Calculated properties

Calculations on Cd2PCl2 (space group P21/c) with r²SCAN yield a cell volume V (Z = 4) of 486.6 Å³.

Calculations on PtPd2Au (space group P4/mmm) with r2SCAN+rVV10 yield a cell volume V (Z = 1) of 61.54 Å³.

Calculations on CrSbSe (space group P213) with r²SCAN yield a cell volume V (12 atoms) of 262.4 Å³.

With PBE+D3(BJ), we obtain for Cs2CaH2Cl2 (space group P4/mmm) a cell volume V of 213.5 Å³, a number of atoms in the cell of 7 and a volume per atom of 30.51 Å³.